{"compound": "ilmenite-type MnGeO3", "space_group": "R-3", "system": "ion: Cu, by: interstitial, directions: 1", "method": "a learned potential (on structures that it relaxed and DFT didn't)", "copper interstitial migration energy along the most favorable pathway (machine-learning potential) [eV]": 1.61}